r2SCAN+U gives Co<sub>3</sub>Cr<sub>4</sub>(PO<sub>4</sub>)<sub>6</sub> (P-1) a magnetic moment per atom of 0.00 μB/atom.